Calculated properties

At the mBEEF level, gold on the palladium site (Au_Pd) (next to 8 Pd and 4 Sc) in LaScPd6 [P4/mmm, #123] (substituted fraction x = 1/24) (remark: doubtful: it includes the strain energy of another functional's geometry) shows a substitution energy of -0.35 eV.
According to PET-OMat-S+D3(BJ) (machine-learned potential), sulfur on the phosphorus site (S_P) (next to 3 Al and 1 In) in InAl5P6 [C222, #21] (substituted fraction x = 1/12) has a substitution energy of -0.45 eV.
According to MS0, thallium on the gallium site (Tl_Ga) in Ba5Ga2Al3Sn [P-6m2, #187] (substituted fraction x = 1/6) (remark: doubtful: it includes the strain energy of another functional's geometry) has a substitution energy of -0.02 eV.
At the HSE06 hybrid DFT level, indium on the zinc site (In_Zn) in CaZn2Ga3 [P6/mmm, #191] (substituted fraction x = 1/12) shows a substitution energy of 0.67 eV.